First-principles data

HSE06 gives orthorhombic WAs (Pnma, #62) a cell volume V (Z = 4) of 128.5 Å³.
PBE gives tetragonal lanthanum strontium aluminate (SrLaAlO4) (I4mm, #107) a cell volume V of 182.0 Å³, a number of formula units Z of 2 and a volume per atom of 13.00 Å³.
r2SCAN+rVV10 gives rhombohedral rubidium hexafluorobismuthate (RbBiF6) (R-3, #148) a cell volume V (hexagonal axes, 24 atoms) of 381.4 Å³.
LDA gives tetragonal Ba2CuO2Cl2 (I4/mmm, #139) a cell volume V (Z = 2) of 261.2 Å³ and a volume per atom of 18.66 Å³.
r2SCAN gives triclinic Cd2PbS2Se (P1, #1) a cell volume V (12 atoms) of 288.2 Å³.
r2SCAN gives monoclinic Li3Nd2(BO3)3 (P21/c, #14) a cell volume V (Z = 4) of 700.4 Å³.
rev-vdW-DF2 gives trigonal PdGeTe4 (P-3m1, #164) a cell volume V of 157.6 Å³, a number of formula units Z of 1 and a volume per atom of 26.27 Å³.
PBE predicts that tetragonal SmFeSb2 (P4/nmm, #129) has a cell volume V of 187.9 Å³ and a number of atoms in the cell of 8.
PET-MAD-S 1.6 (machine-learned potential) gives triclinic Cd2ZnSe2Te (P1, #1) a cell volume V (12 atoms) of 344.5 Å³.
PET-OMat-S (machine-learned potential) predicts that cubic CoNiCuIn (F-43m, #216) has a cell volume V of 215.1 Å³ and a number of atoms in the cell of 16.
r2SCAN gives cubic CsAgMoS4 (F-43m, #216) a cell volume V (Z = 4) of 1229 Å³ and a volume per atom of 43.91 Å³.
r2SCAN predicts that orthorhombic CaPd6Ag6 (Immm, #71) has a cell volume V (26 atoms) of 456.0 Å³.
r2SCAN+D3(BJ)-ATM gives tetragonal In2ZnGeN4 (I-4, #82) a cell volume V (Z = 2) of 211.6 Å³.
PET-OMat-S (machine-learned potential) predicts that monoclinic Ag2CoSn (Pm, #6) has a cell volume V (8 atoms) of 139.4 Å³.
LAK gives rhombohedral La2OCl (R-3m, #166) a cell volume V (hexagonal axes, 12 atoms) of 269.1 Å³ and a volume per atom of 22.42 Å³.
r2SCAN gives monoclinic Ti3CrC (C2/m, #12) a cell volume V of 1113 Å³ and a number of atoms in the cell of 80.
PBEsol predicts that monoclinic Sn7Ge6Pb3 (Pm, #6) has a cell volume V (Z = 1) of 499.7 Å³ and a volume per atom of 31.23 Å³.
r2SCAN predicts that MgWAg2 (P4/nmm) has a cell volume V of 138.5 Å³, a number of atoms in the cell of 8 and a volume per atom of 17.31 Å³.
SOGGA gives KRhSeS (C2/m) a cell volume V of 334.2 Å³ and a number of atoms in the cell of 16.
PET-OMAD-S (machine-learned potential) predicts that trigonal Nb2Ru4Mo3 (P-3m1, #164) has a cell volume V (Z = 1) of 136.0 Å³.
WC gives tetragonal Ba2ZrTiO6 (P4/mmm, #123) a cell volume V of 137.0 Å³ and a number of formula units Z of 1.
PBEsol predicts that LaMn12 (I4/mmm) (remark: doubtful) has a cell volume V of 312.9 Å³, a number of atoms in the cell of 26 and a volume per atom of 12.04 Å³.
r2SCAN predicts that monoclinic RbLaCuO3 (C2/m, #12) has a cell volume V (24 atoms) of 391.7 Å³ and a volume per atom of 16.32 Å³.
r2SCAN+U gives LiCrO2 (Cmc21) a cell volume V (Z = 8) of 285.8 Å³.
MS-B86bl gives orthorhombic HfV2C2 (Immm, #71) a cell volume V (10 atoms) of 120.5 Å³ and a volume per atom of 12.05 Å³.
r2SCAN gives tetragonal YZnRhGe2 (I-4m2, #119) a cell volume V (10 atoms) of 175.1 Å³.
PW91 gives orthorhombic In2GaSb3 (Imm2, #44) a cell volume V of 415.5 Å³ and a number of atoms in the cell of 12.
PBEsol predicts that half-Heusler LiMgAs has a cell volume V (12 atoms) of 233.0 Å³ and a volume per atom of 19.42 Å³.
r2SCAN predicts that Sr6AgZn5 (Cmmm) has a cell volume V (Z = 2) of 703.9 Å³ and a volume per atom of 29.33 Å³.
PET-OMat-S+D3(BJ) (machine-learned potential) predicts that SnSSe (C2/m) has a cell volume V of 291.6 Å³ and a number of atoms in the cell of 12.
PBEsol gives orthorhombic HgGeSe2 (Pmn21, #31) a cell volume V (8 atoms) of 187.7 Å³.
r2SCAN predicts that orthorhombic potassium silver trifluoride (KAgF3) (Pnma, #62) has a cell volume V of 316.9 Å³, a number of formula units Z of 4 and a volume per atom of 15.85 Å³.